Calculations on vanadium manganese cobalt germanide (VMnCo4Ge2) [P4/mmm] with DFT-PBEsol yield an average transport spin polarization P (phonon scattering only) of 100 %, a maximum current spin polarization in any direction (electron–phonon scattering only) of 100 %, an absolute value of the average spin polarisation of the phonon-limited current of 100 % and a phonon-limited electrical resistivity at 300 K in the lowest-resistivity direction of 70.55 μΩ-cm.
With DFT-PBEsol, we obtain for cobalt indium boride (Co21In2B6) [Fm-3m] an average transport spin polarization P (phonon scattering only) of 81 %, a maximum current spin polarization in any direction (electron–phonon scattering only) of 81 %, an absolute value of the average spin polarisation of the phonon-limited current of 81 % and a phonon-limited electrical resistivity at 300 K in the lowest-resistivity direction of 64.00 μΩ-cm.